First-principles data

Na₂BeTiS₄ (sodium beryllium titanium sulfide) (I4̄)
functional: r²SCAN
formation energy relative to the convex hull: 87 meV atom⁻¹
E_coh per atom: 4.15 eV per atom
density ρ: 2.17 g/cm3

NaPtF₆ (sodium platinum fluoride) (P312)
functional: r²SCAN
formation energy relative to the convex hull: 0.0 meV atom⁻¹
E_coh per atom: 3.37 eV per atom
density ρ: 4.81 g/cm3
formation energy per atom including spin-orbit coupling: -1.911 eV per atom